Calculated properties

HSE06+D3 gives LiSnF₃ (space group Cmc2₁, No. 36) an E_form of -2.61 eV atom⁻¹.

r2SCAN predicts that Pb₄MnS₅ (space group Pmmn, No. 59) has an E_form of -0.72 eV atom⁻¹.

r²SCAN+U predicts that Mg2MnO3 (space group I4/mmm) has an E_form of -2.66 eV atom⁻¹.

r2SCAN predicts that LiCa₂AuO₄ (space group P4/mmm, No. 123) has an E_form of -2.10 eV atom⁻¹.

LDA predicts that YHF₂ (space group P4/mmm, No. 123) has an E_form of -2.96 eV atom⁻¹.

r2SCAN gives RhZnAl (space group I4mm, No. 107) an E_form of -0.62 eV atom⁻¹.

SCAN predicts that B₆P (space group R3̄m, No. 166) (remark: doubtful: it includes the strain energy of another functional's geometry) has an E_form of -0.33 eV atom⁻¹. When B6P (R-3m) is measured, the formation enthalpy is -129.7 kJ/mol, or -0.19204 eV/atom (298 K, from white phosphorus; uncertainty up to 25 kcal/mol; assumed Debye temperature used, vapour equilibrium).

PBEsol predicts that wurtzite AlAs (space group P6₃mc, No. 186) has an E_form of -0.43 eV atom⁻¹. In experiments on AlAs (F-43m), the formation enthalpy is -116.32 kJ/mol (298.15 K).

r2SCAN gives RbPt₄Sn₄ (space group I4/m, No. 87) (without spin polarization) an E_form of -0.51 eV atom⁻¹.

r²SCAN+D4 gives TiTeO₄ (space group C2/c, No. 15) an E_form of -2.13 eV atom⁻¹.

r²SCAN+U predicts that Na₂Mn₃O₇ (space group P1̄, No. 2) has an E_form of -1.95 eV atom⁻¹.

r2SCAN gives NiPtTe (space group Pnma, No. 62) an E_form of -0.09 eV atom⁻¹.

SevenNet-l3i5 (machine-learned potential) predicts that CeLaTa₂S₂ (space group P4mm, No. 99) has an E_form of -0.75 eV atom⁻¹.

r2SCAN predicts that Nb₂BeGe₂ (space group P4/mbm, No. 127) has an E_form of -0.12 eV atom⁻¹.

r²SCAN+rVV10 predicts that CsInBr₄ (space group Pnma, No. 62) has an E_form of -1.38 eV atom⁻¹.

r2SCAN predicts that LiPd7 (space group Fm-3m) has an E_form of -0.16 eV atom⁻¹.

r2SCAN gives GdNb₅Os₄ (space group P4/m, No. 83) an E_form of -0.20 eV atom⁻¹.

r2SCAN predicts that YMg₂S₃ (space group C2/m, No. 12) has an E_form of -1.75 eV atom⁻¹.

r²SCAN+rVV10 predicts that MnO2 (space group Pmmn) has an E_form of -1.89 eV atom⁻¹. In experiments on MnO2 (pyrolusite, P42/mnm), the formation enthalpy is -124.2 kcal/mol (298 K).

PBE0 predicts that K₃Mg₂F₇ (space group I4/mmm, No. 139) has an E_form of -3.33 eV atom⁻¹.

HSE06 predicts that α-KHoW₂O₈ has an E_form of -2.58 eV atom⁻¹.

r2SCAN gives Hf₄Sn₃B₄ (space group R3m, No. 160) an E_form of -0.69 eV atom⁻¹.

PBE predicts that Ba₂NiTiS₄ (space group Fddd, No. 70) has an E_form of -1.57 eV atom⁻¹.

PBE gives NaAlSi (space group P4/nmm) an E_form of -0.10 eV atom⁻¹.

r2SCAN gives AlSn (space group C2/m, No. 12) (remark: doubtful: it includes the strain energy of another functional's geometry) an E_form of 0.23 eV atom⁻¹.

r²SCAN+rVV10 gives ZnZr₂N₂Cl₄ (space group Pmm2, No. 25) an E_form of -1.88 eV atom⁻¹.

r²SCAN+rVV10 predicts that SnBrF (space group Pnma, No. 62) has an E_form of -1.62 eV atom⁻¹.

HSE06 predicts that Cs₂Zn₃S₄ (space group Ccce, No. 68) has an E_form of -1.11 eV atom⁻¹.

r²SCAN+rVV10 gives rock-salt BaSe (space group Fm-3m) an E_form of -2.39 eV atom⁻¹. When it is measured, the formation enthalpy is -89 kcal/mol, or -1.93 eV/atom (298.15 K).

r2SCAN predicts that LuMgPb (space group P6̄2m, No. 189) (without spin polarization) has an E_form of -0.34 eV atom⁻¹.

PBE predicts that RbNbF₆ (space group Cmcm, No. 63) has an E_form of -3.17 eV atom⁻¹.

PBEsol gives ZnInAlO4 (space group R3m) an E_form of -2.11 eV atom⁻¹.